r2SCAN gives TaVH₂Se₄ (P6̄m2, No. 187) a cell volume of 135.0 Å³, a number of formula units Z of 1 and a volume per atom of 16.87 Å³.
SevenNet-0+D3(BJ) (machine-learned potential) gives Rb2CsNbO4 (I-42m) a unit-cell volume (16 atoms) of 393.8 Å³.
PBEsol predicts that RuPt₃ (Pm3̄m, No. 221) has a unit cell volume (Z = 1) of 58.31 Å³.
PBE predicts that Ba2HfVO6 (P4/mmm) has a cell volume V of 137.6 Å³ and a number of atoms in the cell of 10.
PBEsol predicts that Ta₃Ru (Pm3̄n, No. 223) has a unit cell volume (Z = 2) of 133.3 Å³ and a volume per atom of 16.66 Å³.
mBEEF predicts that RbPdO₆Br (P312, No. 149) has a cell volume (Z = 1) of 139.4 Å³.
PET-MAD-S 1.6 (machine-learned potential) predicts that KRhS₂ (P3̄m1, No. 164) has a unit-cell volume of 80.99 Å³ and a number of formula units Z of 1.
r²SCAN+U predicts that Mn₂TiO₆ (P4₂/mnm, No. 136) has a volume of the conventional unit cell of 173.9 Å³ and a number of atoms in the cell of 18.
PBEsol gives CdBe7S5Se3 (P3m1) a unit cell volume (16 atoms) of 260.9 Å³ and a volume per atom of 16.31 Å³.
PBEsol gives Rb₂Au₂SeS₅ (C2, No. 5) a volume of the conventional unit cell (20 atoms) of 534.0 Å³ and a volume per atom of 26.70 Å³.
r2SCAN predicts that Ta2VO6 (C2/m) has a volume of the conventional unit cell (Z = 2) of 224.3 Å³.
HSE06 gives silver thioaluminate (P3m1, No. 156) a cell volume (Z = 1) of 73.55 Å³ and a volume per atom of 18.39 Å³.